Simulation summary

| compound | symmetry | functional | remark | result |
|---|---|---|---|---|
| film of W(110) on Ta2C(01−11) (anti-CdI2 structure) | - | r2SCAN+rVV10 | - | work of interfacial separation per unit area 4.88 J/m2; adhesion energy W_ad (capped at twice the metal's surface energy) 4.88 J/m2; contact angle 76 degrees; vertical distance across the interface 2.01 Å |
| FMn2N | Pna21 | r2SCAN meta-GGA | - | crystallographic density D_x 4.32 g/cm3; energy above the convex hull of competing phases 226 meV atom⁻¹; cohesive energy per atom 4.26 eV per atom |
| Sb3PoO9 | Cmcm | r2SCAN meta-GGA | - | shortest Sb–O bond length 1.91 Å; shortest Po–O bond length 2.25 Å |
| NNbTi | P4/nmm | DFT (PBEsol) | without LO-TO splitting | highest-frequency Γ mode without LO–TO splitting 611 cm^-1 |
| IrNbO9W | P3m1 | optB86b-vdW | - | computed band gap 0.0 eV |
| Al4Au2Ba | Pnma | r2SCAN meta-GGA | - | Ba 5d partial density of states at the Fermi level per eV per Ba atom 0.42; Au 5d partial density of states at the Fermi level per eV per Au atom 0.059; Al 3p partial density of states at the Fermi level per eV per Al atom 0.28 |
| BrCrO8S2 | C2/m | r2SCAN+U+rVV10 | - | net spin moment 0.0 Bohr magnetons per atom |
| AuPt2Sc4Zn | R-3m | r2SCAN meta-GGA | - | atomic volume 18 Å³/atom |
| InGaSb2(100) [zincblende (110)]/AlTaO4(010) interface | - | r2SCAN+rVV10 with HSE06 band edges | - | ΔE_v (film relative to the substrate) 3.18 eV; ΔE_c (film relative to the substrate) -1.69 eV |
| CdPb4Se5 | I4/m | PET-MAD-S 1.6 (machine-learned potential) | - | frequency of the highest optical mode at Γ in the computed cell 140.3 cm^-1 |
| CsNaNpTe3 | P21/m | r2SCAN+rVV10 | - | Np-projected spin moment magnitude from a calculation with spin-orbit coupling 3.11 μB |
| Ca(N2H4)2(BH4)2 | C2/m | r2SCAN and r2SCAN+rVV10 | - | maximum polar-mode LO frequency ω_LO 3485 cm^-1 |
| InPo2Tl | I4/mcm | r2SCAN+rVV10 | - | shortest In–Po bond length 2.92 Å; shortest Tl–Po bond length 3.66 Å |
| thallium indium sulfide-III | P63/mmc | r2SCAN+SOC | The undoped crystal's own electrons and holes change the coefficient by 10 μV/K or more up to 10¹⁸ per cm³ at 600 K and up to 10¹⁹ at 900 K, and the second set's often at heavier doping and lower temperature too. Those values hang on the gap, and on giving electrons and holes the same relaxation time. r2SCAN usually makes a gap too narrow. HSE06 gives these bands a gap of 0.82 eV | relaxation-time-normalized electrical conductivity of the undoped crystal at room temperature 8.6e-05 ×10¹⁸ per Ω m s; relaxation-time-normalized electrical conductivity of the undoped crystal at 600 K 0.037 ×10¹⁸ per Ω m s; relaxation-time-normalized electrical conductivity of the undoped crystal at 900 K 0.35 ×10¹⁸ per Ω m s |
| Ba5Ca2Sr | Pmc21 | r2SCAN meta-GGA | - | EFG tensor eigenvalue V_zz for Sr 1.21 ×10²¹ V/m²; electric field gradient asymmetry η at the strontium nucleus 0.50; magnitude of e²qQ/h at the Sr site 8.90 MHz; highest ν_NQR(Sr) 1.45 MHz |
| BaMg2CoGa | P4/mmm | r2SCAN meta-GGA | - | number of electrons in occupied 5p states per Ba atom 6.0; occupied Ba 5p band centre relative to E_F -13.92 eV; number of electrons in occupied 3d states per Co atom 8.1; occupied Co 3d band centre relative to E_F -1.78 eV; number of electrons in occupied 4s states per Ga atom 1.6; occupied Ga 4s band centre relative to E_F -5.92 eV |